First-principles data

Compound, Space group, Functional, net moment μ_net with unconstrained spin directions [μB per formula unit]
Bi5Fe2O12, No. 12, "r2SCAN+U, by a search for non-collinear orders", 9.00
LiFe3Pt2O9, P63/mcm, "r2SCAN+U, by a search for non-collinear orders", 0.00